Simulation summary

Within r²SCAN+U shifted to the HSE06 gap, monoclinic MnGeF6 (P2_1/c) is found to have a direct absorption onset at α = 1 μm⁻¹ of 5.86 eV, a theoretical offset of the absorption onset above the band gap of 0.69 eV, a direct absorption onset at α = 10 μm⁻¹ of 6.69 eV, an absorption coefficient at 589 nm from direct transitions of 0.00 per μm and an ideal solar cell efficiency for a 0.5 μm thick absorber with direct absorption only of 0.0 %. rhombohedral Li4DyEr3S8 (R-3m) was studied in r²SCAN shifted to the HSE06 gap (remark: 4f levels left out), where its direct absorption onset at α = 1 μm⁻¹ equals 3.92 eV, its theoretical offset of the absorption onset above the band gap equals 1.03 eV, its direct absorption onset at α = 10 μm⁻¹ equals 3.98 eV, its absorption coefficient at 589 nm from direct transitions equals 0.00 per μm and its ideal solar cell efficiency for a 0.5 μm thick absorber with direct absorption only equals 0.1 %. C10H14CoN8O2 (C2/m) was studied in r²SCAN+rVV10 shifted to the HSE06 gap, where its direct absorption onset at α = 1 μm⁻¹ equals 4.96 eV, its theoretical offset of the absorption onset above the band gap equals 0.66 eV, its absorption coefficient at 589 nm from direct transitions equals 0.00 per μm and its ideal solar cell efficiency for a 0.5 μm thick absorber with direct absorption only equals 0.0 %. triclinic NbAsO4 (P-1) was studied in r²SCAN+rVV10 shifted to the HSE06 gap, where its direct absorption onset at α = 1 μm⁻¹ equals 4.09 eV, its theoretical offset of the absorption onset above the band gap equals 0.28 eV, its direct absorption onset at α = 10 μm⁻¹ equals 4.44 eV, its absorption coefficient at 589 nm from direct transitions equals 0.00 per μm and its ideal solar cell efficiency for a 0.5 μm thick absorber with direct absorption only equals 0.0 %.